crystal & method & remark & total (electronic + ionic) out-of-plane dielectric constant of the film \\
\hline
Pnma SrZrO$_3$(010)/Fm$\bar{3}$m Ag(100) junction & r2SCAN+rVV10 & it rests on a soft mode; this method missed its lab check & 34.4 \\
R$\bar{3}$c AlF$_3$(10$\bar{1}$4)/Fm$\bar{3}$m Ir(110) junction & r2SCAN+rVV10 & this method missed its lab check & 4.99 \\
C2/m Al$_2$O$_3$(100)/Pm$\bar{3}$m RuAl(110) junction & r2SCAN+rVV10 & this method missed its lab check & 8.11 \\
Pca2$_1$ HfO$_2$(100)/Fm$\bar{3}$m TiC(100) junction & r2SCAN+rVV10 & this method missed its lab check & 18.6 \\
R-3m YOF(0001) on monolayer HfSe2 & r2SCAN+rVV10 & this method missed its lab check & 11.3 \\